First-principles data

r2SCAN with HSE06 band edges predicts that Cl incorporated on the O sublattice (Cl$_\text{O}$) in orthorhombic Mo$_{3}$O$_{12}$Sc$_{2}$ (Wyckoff position 8d at (0.17, 0.36, 0.2), chemical potential limit that minimizes the defect formation energy) (remark: further charges may be stable) has a defect formation enthalpy with the Fermi energy at midgap of 0.26 eV.
r2SCAN with HSE06 band edges predicts that As incorporated on the Si sublattice (As$_\text{Si}$) in alpha-quartz O$_{2}$Si (at the defect's most favorable μ limit) has a defect formation enthalpy with the Fermi energy at midgap of 1.63 eV.
r2SCAN+rVV10 with HSE06 band edges predicts that a missing Nb atom (v$_\text{Nb}$) in Nb$_{2}$PS$_{10}$ (P2$_{1}$2$_{1}$2) (4c site (0.21, 0.75, 0.43), most favorable growth conditions for this defect) (remark: further charges may be stable) has a defect formation enthalpy with the Fermi energy at midgap of 1.32 eV.
r2SCAN with HSE06 band edges predicts that Zn vacancy in ZnSb2O4 (P42/mbc) (in the growth that favours it most) has a defect formation enthalpy with the Fermi energy at midgap of 2.51 eV.
r2SCAN with HSE06 band edges predicts that O incorporated on the F sublattice (O$_\text{F}$) in NaAgZnF$_{4}$ (sodium silver zinc fluoride) (Imma) (lattice site 8h, frac. coords 0 0.05 0.24, in the growth limit where the defect forms most readily) (remark: further charges may be stable) has a defect formation enthalpy with the Fermi energy at midgap of 2.23 eV.
r2SCAN with HSE06 band edges predicts that a H interstitial (H$_\text{i}$) in Al$_{2}$CaF$_{2}$O$_{8}$Sr$_{5}$ (Fmm2) (at the defect's most favorable μ limit) has a defect formation enthalpy with the Fermi energy at midgap of 0.99 eV.
r2SCAN+rVV10 with HSE06 band edges predicts that N incorporated on the Se sublattice (N$_\text{Se}$) in CdGa$_{4}$Sb$_{4}$Se (R3m) (at the defect's most favorable μ limit) has a defect formation enthalpy with the Fermi energy at midgap of 1.58 eV.
r2SCAN+rVV10 with HSE06 band edges predicts that C incorporated on the As sublattice (C$_\text{As}$) in AsCdPSn (I2$_{1}$2$_{1}$2$_{1}$) (at the defect's most favorable μ limit) has a defect formation enthalpy with the Fermi energy at midgap of 2.78 eV.
r2SCAN with HSE06 band edges gives Sr vacancy in SrAl2S4 (Fddd) (site 8b at 0.12 0.12 0.62, in the growth that favours it most) (remark: further charges may be stable) a defect formation enthalpy with the Fermi energy at midgap of 0.30 eV.
r2SCAN with HSE06 band edges predicts that a substitutional Ru impurity (Ru$_\text{Ge}$) in diamond-cubic Ge (Fd$\bar{3}$m) (at the defect's most favorable μ limit) (remark: further charges may be stable) has a defect formation enthalpy with the Fermi energy at midgap of 1.93 eV.
r2SCAN with HSE06 band edges predicts that Li incorporated on the Mg sublattice (Li$_\text{Mg}$) in wolframite-type MgO$_{4}$W (at the defect's most favorable μ limit) (remark: further charges may be stable) has a defect formation enthalpy with the Fermi energy at midgap of 0.44 eV.
r2SCAN+rVV10 with HSE06 band edges predicts that a missing O atom (v$_\text{O}$) in O$_{19}$Ta$_{6}$Te$_{2}$ (P6$_{3}$/m) (most favourable growth environment for this defect, position 12i, (x, y, z) = (0.06, 0.63, 0.56)) has a defect formation enthalpy with the Fermi energy at midgap of 1.29 eV.
r2SCAN with HSE06 band edges predicts that O vacancy in LiCl·H2O (Cmcm) (in the growth that favours it most) (remark: further charges may be stable) has a defect formation enthalpy with the Fermi energy at midgap of 1.82 eV.
r2SCAN with HSE06 band edges predicts that vanadium incorporated on the Sc sublattice in CuScS$_{2}$ (copper scandium sulfide) (P3m1) (at the defect's most favorable μ limit) has a defect formation enthalpy with the Fermi energy at midgap of 0.65 eV.
r2SCAN with HSE06 band edges gives Al incorporated on the Zr sublattice (Al$_\text{Zr}$) in O$_{7}$P$_{2}$Zr (Pnnm) (at the defect's most favorable μ limit) (remark: further charges may be stable; The perfect crystal gains by a distortion that a defect or a carrier set off in another calculation, so it is probably unstable at 0 K, and these numbers are for the undistorted form) a defect formation enthalpy with the Fermi energy at midgap of 0.81 eV.
r2SCAN with HSE06 band edges gives interstitial Sr (Sr$_\text{i}$) in SrAl$_{4}$O$_{7}$ (strontium aluminum oxide) (C2/c) (at the defect's most favorable μ limit) (remark: further charges may be stable) a defect formation enthalpy with the Fermi energy at midgap of -0.05 eV.
r2SCAN with HSE06 band edges predicts that a missing Al atom (v$_\text{Al}$) in ZnGaAlO$_{4}$ (zinc gallium aluminum oxide) (Imma) (at the defect's most favorable μ limit) has a defect formation enthalpy with the Fermi energy at midgap of 4.23 eV.
r2SCAN+rVV10 with HSE06 band edges gives a Mo-on-Se antisite (Mo$_\text{Se}$) in 3R-MoSe$_{2}$ (3a site (0, 0, 0.42), most favorable growth conditions for the defect) a defect formation enthalpy with the Fermi energy at midgap of 3.56 eV.
r2SCAN with HSE06 band edges gives an O-on-As antisite (O$_\text{As}$) in AsOYZn (P4/nmm) (at the defect's most favorable μ limit) a defect formation enthalpy with the Fermi energy at midgap of 2.27 eV.
r2SCAN with HSE06 band edges gives Sn incorporated on the In sublattice (Sn$_\text{In}$) in SrLaInO$_{4}$ (strontium lanthanum indium oxide) (Pca2$_{1}$) (at the defect's most favorable μ limit) (remark: further charges may be stable) a defect formation enthalpy with the Fermi energy at midgap of -0.39 eV.
r2SCAN with HSE06 band edges predicts that Sc incorporated on the Mg sublattice (Sc$_\text{Mg}$) in hexagonal F$_{3}$MgRb (P6$_{3}$/mmc) (2a site (0, 0, 0), most favorable growth conditions for the defect) (remark: further charges may be stable) has a defect formation enthalpy with the Fermi energy at midgap of -1.74 eV.
r2SCAN with HSE06 band edges gives interstitial S (S$_\text{i}$) in AgCuAl$_{2}$S$_{4}$ (silver copper aluminum sulfide) (I$\bar{4}$2m) (at the defect's most favorable μ limit) a defect formation enthalpy with the Fermi energy at midgap of 1.82 eV.
r2SCAN with HSE06 band edges gives N on O's site in witherite (BaCO3) (Pnma) (site 4c at 0.09 0.25 0.6, in the growth that favours it most) (remark: further charges may be stable) a defect formation enthalpy with the Fermi energy at midgap of 2.08 eV.
r2SCAN with HSE06 band edges predicts that interstitial O (O$_\text{i}$) in Fr$_{3}$LuO$_{8}$P$_{2}$ (P$\bar{3}$m1) (at the defect's most favorable μ limit) has a defect formation enthalpy with the Fermi energy at midgap of 2.62 eV.